Task: estimate the r2SCAN result for Au4SnSb in C2/m.
Answer: NN Au–Sb separation 2.85 Å, shortest Au–Au distance 2.89 Å and NN Au–Sn separation 2.89 Å

Q: What does r2SCAN give for LaY2Ag3 in P4/mmm?
A: The NN Y–Ag separation is 3.10 Å and the NN La–Ag separation is 3.34 Å.

Task: estimate the r2SCAN result for Mg2In9Ga in P4/mmm.
Answer: NN In–Ga separation 3.22 Å, shortest In–In distance 3.22 Å and NN Mg–In separation 3.22 Å

Task: estimate the r2SCAN+rVV10 result for ErY3S6 in R-3.
Answer: NN Er–S separation 2.64 Å and NN Y–S separation 2.70 Å

Task: estimate the r2SCAN+rVV10 result for NaAuUTe3 in Cmcm.
Answer: NN Au–Te separation 2.73 Å, NN U–Te separation 3.09 Å and NN Na–Te separation 3.28 Å

Task: estimate the r2SCAN result for Na5RhO5 in C2/m.
Answer: NN Rh–O separation 1.90 Å and NN Na–O separation 2.21 Å

Q: What does r2SCAN give for Pd6Cu3In in P21/m?
A: The NN Pd–Cu separation is 2.53 Å, the shortest Pd–Pd distance is 2.63 Å and the NN Pd–In separation is 2.67 Å.

Q: What does r2SCAN+rVV10 give for Ag2CdSnS4 in I-42m?
A: The NN Sn–S separation is 2.42 Å, the NN Ag–S separation is 2.53 Å and the NN Cd–S separation is 2.55 Å.

Q: What does r2SCAN give for Pd6TeSe in Amm2?
A: The NN Pd–Se separation is 2.58 Å and the NN Pd–Te separation is 2.67 Å.

Task: estimate the r2SCAN result for Pd4AgAl in P4/mmm.
Answer: NN Pd–Al separation 2.56 Å, shortest Pd–Pd distance 2.81 Å and NN Pd–Ag separation 2.82 Å

Task: estimate the r2SCAN result for NiRh2Se4 in Fd-3m.
Answer: NN Ni–Se separation 2.29 Å and NN Rh–Se separation 2.49 Å

Q: What does r2SCAN give for K3ScPu2O9 in P-3m1?
A: The NN Pu–O separation is 2.01 Å, the NN Sc–O separation is 2.12 Å and the NN K–O separation is 2.92 Å.